triclinic (NH₄)₃CuAl₄(NH₃)F₁₆ (#1) | r²SCAN+rVV10 | volume of the unit cell: 333.2 Å³ | number of atoms in the cell: 40
orthorhombic Sc₃BN₄ (#36) | LDA | volume of the unit cell (32 atoms): 351.8 Å³ | volume per atom: 10.99 Å³
tetragonal CaCoSn (#129) | PBEsol | cell volume: 129.2 Å³ | number of formula units Z: 2 | volume per atom: 21.53 Å³
orthorhombic Zr₃N₂ (#62) | r²SCAN | volume of the unit cell (20 atoms): 292.6 Å³
monoclinic Zn₂Sn₂GeO₈ (#12) | TPSS | unit cell volume: 331.1 Å³ | number of formula units Z: 2
monoclinic Ag₄Sn (#12) | PET-MAD-S 1.6 (machine-learned potential) (remark: doubtful) | unit cell volume: 186.9 Å³ | number of atoms in the cell: 10
trigonal TiZn₂ (#164) | r²SCAN+SOC | unit cell volume: 88.16 Å³ | number of formula units Z: 2
YAl2 (Fd-3m) | PBEsol | unit cell volume (Z = 8): 476.1 Å³
orthorhombic AuCuSn₈ (#21) | PET-MAD-S 1.6 (machine-learned potential) | unit cell volume (20 atoms): 496.1 Å³ | volume per atom: 24.80 Å³
cubic Tl₃TaSe₄ (#215) | r²SCAN | unit cell volume (Z = 1): 491.6 Å³
AgIn8 (I4/mmm) | r²SCAN | unit cell volume (Z = 2): 448.2 Å³
monoclinic CsRbSiTe₃ (#12) | r²SCAN+rVV10 | conventional cell volume: 1005 Å³ | number of formula units Z: 4
trigonal Li₃LaSb₂ (#164) | HSE06 | unit-cell volume: 137.3 Å³ | number of formula units Z: 1 | volume per atom: 22.89 Å³
β-GaS (#194) | r²SCAN+D3(BJ)-ATM | cell volume V: 173.6 Å³ | number of formula units Z: 4 | volume per atom: 21.70 Å³
Sc2AlSiSe4 (P-3m1) | HSE06 | conventional cell volume: 437.6 Å³ | number of formula units Z: 2
La2HfN3F (P4/nmm) | PBE | cell volume V: 229.0 Å³ | number of formula units Z: 2 | volume per atom: 16.36 Å³